First-principles data

## TiCo6Si6 [P6/mmm]
PBEsol+DMFT results
electronic heat capacity coefficient γ: 31.49 mJ/(mol K²)

## (11$\bar{2}$0)-oriented Ti$_2$CoAl surface [No. 160], 5.7 Å thin film
PBEsol+DMFT results
electronic heat capacity coefficient γ: 18.708 mJ/(mol K²)

## CoNi2Se4 [C2/m]
PBEsol+DMFT results
electronic heat capacity coefficient γ: 13.559 mJ/(mol K²)

## Ti$_6$AgAu [No. 200]
PBEsol+DMFT results
electronic heat capacity coefficient γ: 23.080 mJ/(mol K²)

## Ti$_2$CoSi$_2$ [No. 127]
PBEsol+DMFT results
electronic heat capacity coefficient γ: 7.715 mJ/(mol K²)

## TiGaSi [No. 63], +2.4% biaxial (001) strain at constant perpendicular cell length
PBEsol+DMFT results
electronic heat capacity coefficient γ: 4.302 mJ/(mol K²)

## CoNi$_5$ [No. 189], keeping the CoPd$_5$ lattice
PBEsol+DMFT results
electronic heat capacity coefficient γ: 355.86 mJ/(mol K²)

## CrMn2AlB4 [Pmmm]
PBEsol+DMFT results
electronic heat capacity coefficient γ: 24.328 mJ/(mol K²)